formula & symmetry & method & remark & net magnetization [μ_B/atom] & experimental value \\
\hline
orthorhombic Cu$_{2}$Ag$_{2}$F$_{5}$ & #74 & r2SCAN+U & - & 0.00 & - \\
dhcp Gd & #194 & r²SCAN & - & 0.00 & Gd (phase not stated): saturation moment per atom = 7.55 μB (crystalline Gd) \\
trigonal Al$_{3}$PdO$_{6}$H$_{2}$ & #164 & r²SCAN & the magnetic order is undecided & 0.01 & - \\
tetragonal Y$_{2}$CaTe$_{8}$Se$_{2}$ & #115 & vdW-DF3-opt2 & - & 0.00 & - \\
NbCrCo2 & F-43m & r²SCAN & - & 1.25 & - \\
tetragonal Hg$_{2}$SrF$_{8}$ & #82 & r²SCAN & - & 0.00 & - \\
tetragonal Mn$_{3}$HfP$_{2}$ & #107 & AM05 & - & 1.02 & - \\
tetragonal PtIrRuNi & #99 & r²SCAN & - & 0.17 & - \\
cubic Ru$_{2}$Sr$_{2}$O$_{7}$ & #227 & r²SCAN & - & 0.02 & - \\
monoclinic Fe$_{3}$Mg$_{8}$Cu$_{9}$Sb$_{4}$O$_{27}$ & #8 & r2SCAN+U & the magnetic order is undecided & 0.10 & - \\
orthorhombic FeTi$_{3}$N & #63 & r²SCAN & - & 0.00 & - \\
YRhGa3Ge & I4mm & r²SCAN & - & 0.00 & - \\